Simulation summary

## C12H9BBr6MoN4O2 (space group P-1)
r2SCAN+rVV10 results
mean Bader atomic volume of bromine: 35.6 Å3

## Cd2P2Se6 (space group C2/m)
r2SCAN+rVV10 results
mean Bader atomic volume of cadmium: 17.9 Å3
mean Bader atomic volume of phosphorus: 14.7 Å3
mean Bader atomic volume of selenium: 31.1 Å3

## VCr2Pd9 (space group P4/mmm)
r2SCAN meta-GGA results
mean Bader atomic volume of vanadium: 10.0 Å3
mean Bader atomic volume of chromium: 10.8 Å3
mean Bader atomic volume of palladium: 16.1 Å3

## Mo3TiV6 (space group P2_1/m)
r2SCAN meta-GGA results
mean Bader atomic volume of titanium: 11.7 Å3
mean Bader atomic volume of vanadium: 12.6 Å3
mean Bader atomic volume of molybdenum: 18.6 Å3

## H6IrY (space group R-3m)
r2SCAN meta-GGA results
mean Bader atomic volume of yttrium: 14.2 Å3
mean Bader atomic volume of iridium: 19.0 Å3
mean Bader atomic volume of hydrogen: 5.6 Å3

## In3Ga2 (space group C2/c)
r2SCAN meta-GGA results
mean Bader atomic volume of indium: 25.4 Å3
mean Bader atomic volume of gallium: 21.4 Å3

## CaPd9Sn2 (space group P4/mmm)
r2SCAN meta-GGA results
mean Bader atomic volume of calcium: 11.4 Å3
mean Bader atomic volume of palladium: 17.2 Å3
mean Bader atomic volume of tin: 15.4 Å3

## Eu3Ge5Mg5 (space group Pnma)
r2SCAN meta-GGA results
mean Bader atomic volume of europium: 22.1 Å3
mean Bader atomic volume of magnesium: 7.3 Å3
mean Bader atomic volume of germanium: 38.8 Å3

## C2H14N2Nd2O16S4 (space group P2_1/c)
r2SCAN+rVV10 results
mean Bader atomic volume of nitrogen: 12.6 Å3
mean Bader atomic volume of hydrogen: 3.2 Å3
mean Bader atomic volume of neodymium: 15.9 Å3
mean Bader atomic volume of carbon: 8.0 Å3
mean Bader atomic volume of sulfur: 8.4 Å3
mean Bader atomic volume of oxygen: 15.8 Å3

## TeV3 (space group Pm-3n)
r2SCAN meta-GGA results
mean Bader atomic volume of vanadium: 11.8 Å3
mean Bader atomic volume of tellurium: 22.7 Å3

## BaO9Ru3 (space group P2_1/m)
r2SCAN meta-GGA results
mean Bader atomic volume of barium: 21.7 Å3
mean Bader atomic volume of ruthenium: 9.9 Å3
mean Bader atomic volume of oxygen: 12.7 Å3

## Y2TeO6 (space group P21/c)
r2SCAN meta-GGA results
mean Bader atomic volume of yttrium: 12.8 Å3
mean Bader atomic volume of tellurium: 8.2 Å3
mean Bader atomic volume of oxygen: 15.2 Å3

## Hf3VZn8 (space group R3m)
r2SCAN meta-GGA results
mean Bader atomic volume of hafnium: 16.3 Å3
mean Bader atomic volume of vanadium: 14.5 Å3
mean Bader atomic volume of zinc: 15.5 Å3

## ZrTi2Rh3 (space group P4/mmm)
r2SCAN meta-GGA results
mean Bader atomic volume of zirconium: 14.8 Å3
mean Bader atomic volume of titanium: 9.2 Å3
mean Bader atomic volume of rhodium: 20.3 Å3

## CoSbSn6 (space group C2/m)
r2SCAN meta-GGA results
mean Bader atomic volume of cobalt: 15.6 Å3
mean Bader atomic volume of tin: 28.5 Å3
mean Bader atomic volume of antimony: 34.3 Å3

## CuScSe4Zr (space group Imma)
r2SCAN meta-GGA results
mean Bader atomic volume of copper: 15.6 Å3
mean Bader atomic volume of scandium: 10.7 Å3
mean Bader atomic volume of zirconium: 13.5 Å3
mean Bader atomic volume of selenium: 30.8 Å3

## pyrochlore O7Tb2Ti2
r2SCAN meta-GGA results
mean Bader atomic volume of terbium: 13.5 Å3
mean Bader atomic volume of titanium: 6.8 Å3
mean Bader atomic volume of oxygen: 12.7 Å3

## C10H16Li4N2O10 (space group P-1)
r2SCAN+rVV10 results
mean Bader atomic volume of lithium: 3.0 Å3
mean Bader atomic volume of carbon: 6.3 Å3
mean Bader atomic volume of oxygen: 16.9 Å3
mean Bader atomic volume of nitrogen: 10.0 Å3
mean Bader atomic volume of hydrogen: 5.2 Å3

## Au6BaSr2 (space group P6/mmm)
r2SCAN meta-GGA results
mean Bader atomic volume of barium: 25.0 Å3
mean Bader atomic volume of strontium: 19.5 Å3
mean Bader atomic volume of gold: 29.1 Å3

## GaHf2N (space group R3m)
r2SCAN meta-GGA results
mean Bader atomic volume of hafnium: 14.2 Å3
mean Bader atomic volume of gallium: 21.8 Å3
mean Bader atomic volume of nitrogen: 11.6 Å3

## I2SSb2Se (space group Pm)
r2SCAN+rVV10 results
mean Bader atomic volume of antimony: 25.2 Å3
mean Bader atomic volume of selenium: 29.1 Å3
mean Bader atomic volume of sulfur: 26.5 Å3
mean Bader atomic volume of iodine: 44.7 Å3

## Al4Y3Zn2 (space group C2/m)
r2SCAN meta-GGA results
mean Bader atomic volume of yttrium: 16.7 Å3
mean Bader atomic volume of zinc: 25.1 Å3
mean Bader atomic volume of aluminum: 21.6 Å3

## CsIn5Te8 (space group C2/m)
r2SCAN+rVV10 results
mean Bader atomic volume of cesium: 39.9 Å3
mean Bader atomic volume of indium: 21.3 Å3
mean Bader atomic volume of tellurium: 42.6 Å3

## Rb2Mg5Pb3 (space group I4/mmm)
r2SCAN meta-GGA results
mean Bader atomic volume of rubidium: 34.4 Å3
mean Bader atomic volume of magnesium: 9.8 Å3
mean Bader atomic volume of lead: 64.8 Å3

## Sc4Rh2PdCu (space group R-3m)
r2SCAN meta-GGA results
mean Bader atomic volume of scandium: 10.6 Å3
mean Bader atomic volume of rhodium: 25.5 Å3
mean Bader atomic volume of palladium: 23.2 Å3
mean Bader atomic volume of copper: 19.2 Å3

## Br6SnTl2 (space group I4/m)
r2SCAN+rVV10 results
mean Bader atomic volume of thallium: 31.7 Å3
mean Bader atomic volume of tin: 14.3 Å3
mean Bader atomic volume of bromine: 34.0 Å3

## B2 CuGd
r2SCAN meta-GGA results
mean Bader atomic volume of gadolinium: 19.2 Å3
mean Bader atomic volume of copper: 23.3 Å3

## AgNa4O8Pd3 (space group C2/m)
r2SCAN meta-GGA results
mean Bader atomic volume of sodium: 8.0 Å3
mean Bader atomic volume of silver: 16.9 Å3
mean Bader atomic volume of palladium: 13.2 Å3
mean Bader atomic volume of oxygen: 12.8 Å3

## Au4Cu5Pd (space group P4/mmm)
r2SCAN meta-GGA results
mean Bader atomic volume of palladium: 15.8 Å3
mean Bader atomic volume of copper: 10.9 Å3
mean Bader atomic volume of gold: 18.0 Å3

## CuRh5 (space group P4/mmm)
r2SCAN meta-GGA results
mean Bader atomic volume of rhodium: 13.9 Å3
mean Bader atomic volume of copper: 10.8 Å3

## CaCl6GeSn (space group P4_2nm)
r2SCAN+rVV10 results
mean Bader atomic volume of calcium: 13.3 Å3
mean Bader atomic volume of tin: 22.2 Å3
mean Bader atomic volume of germanium: 16.5 Å3
mean Bader atomic volume of chlorine: 33.8 Å3

## Au5In (space group C2/m)
r2SCAN meta-GGA results
mean Bader atomic volume of gold: 18.7 Å3
mean Bader atomic volume of indium: 15.1 Å3